DFT results

TmFe2B2 in I4/mmm by DFT (r2SCAN) → site moments without 4f moments (Tm) -0.06 μB, site moments without 4f moments (Fe) 1.85 μB, site moments without 4f moments (B) -0.14 μB
monoclinic cesium terbium uranium sulfide (Cs3Tb2US6) in C2/m, #12 by r2SCAN+rVV10 → site moments without 4f moments (U) 2.59 μB
SmCd2 in P6/mmm by DFT (r2SCAN) → site moments without 4f moments (Sm) 0.12 μB
rhombohedral Pr7BBr12 in R-3, #148 by r2SCAN+rVV10 → site moments without 4f moments (B) -0.10 μB